1. F4MgSn in #2, electrons as charge carriers: HSE06+SOC max. power factor/τ (T = 300 K) 24 ×10¹⁰ W/(m K² s), max. power factor/τ (T = 600 K) 47 ×10¹⁰ W/(m K² s), max. power factor/τ (T = 900 K) 59 ×10¹⁰ W/(m K² s)
2. trirutile lithium hexafluorotitanate, hole-type charge carriers: HSE06+SOC max. power factor/τ (T = 300 K) 6.4 ×10¹⁰ W/(m K² s), max. power factor/τ (T = 600 K) 15 ×10¹⁰ W/(m K² s), max. power factor/τ (T = 900 K) 19 ×10¹⁰ W/(m K² s)
3. calcium tetraborate in #31, electrons as charge carriers: HSE06+SOC max. power factor/τ (T = 600 K) 13 ×10¹⁰ W/(m K² s), max. power factor/τ (T = 900 K) 19 ×10¹⁰ W/(m K² s)
4. Nb2NiS4Se2 in #12, electrons as charge carriers: r2SCAN+SOC (remark: The undoped crystal's own electrons and holes change the coefficient by 10 μV/K or more up to 10²¹ per cm³ at 300 K, up to 10²¹ at 600 K and up to 10²¹ at 900 K, and the second set's often at heavier doping and lower temperature too. Those values hang on the overlap, and on giving electrons and holes the same relaxation time. r2SCAN can close a real gap. HSE06 gives these bands no gap) max. power factor/τ (T = 300 K) 0.20 ×10¹⁰ W/(m K² s), max. power factor/τ (T = 600 K) 1.4 ×10¹⁰ W/(m K² s), max. power factor/τ (T = 900 K) 2.4 ×10¹⁰ W/(m K² s)
5. Nb2NiRuSn2 in #122, hole-type charge carriers: r2SCAN+SOC (remark: The undoped crystal's own electrons and holes change the coefficient by 10 μV/K or more up to 10¹⁹ per cm³ at 600 K and up to 10²⁰ at 900 K, and the second set's often at heavier doping and lower temperature too. Those values, of which some even have their sign reversed, hang on the gap, and on giving electrons and holes the same relaxation time. HSE06 gives these bands a gap of 0.58 eV) max. power factor/τ (T = 300 K) 20 ×10¹⁰ W/(m K² s), max. power factor/τ (T = 600 K) 44 ×10¹⁰ W/(m K² s), max. power factor/τ (T = 900 K) 58 ×10¹⁰ W/(m K² s)
6. In2S5 in #9, hole-type charge carriers: r2SCAN+SOC max. power factor/τ (T = 300 K) 11 ×10¹⁰ W/(m K² s), max. power factor/τ (T = 600 K) 19 ×10¹⁰ W/(m K² s), max. power factor/τ (T = 900 K) 22 ×10¹⁰ W/(m K² s)
7. Au2O4Zn in #88, hole-type charge carriers: r2SCAN+SOC max. power factor/τ (T = 300 K) 50 ×10¹⁰ W/(m K² s), max. power factor/τ (T = 600 K) 71 ×10¹⁰ W/(m K² s), max. power factor/τ (T = 900 K) 77 ×10¹⁰ W/(m K² s)
8. Ag2GeHgSe2Te2 in #5, hole-type charge carriers: r2SCAN+SOC (remark: The undoped crystal's own electrons and holes change the coefficient by 10 μV/K or more up to 10¹⁸ per cm³ at 300 K, up to 10¹⁹ at 600 K and up to 10²⁰ at 900 K, and the second set's often at heavier doping and lower temperature too. Those values, of which some even have their sign reversed, hang on the gap, and on giving electrons and holes the same relaxation time. r2SCAN usually makes a gap too narrow. HSE06 gives these bands a gap of 0.46 eV) (S²σ/τ)_max at room temperature subject to abs(S) ≥ 100 μV/K 6.2 ×10¹⁰ W/(m K² s)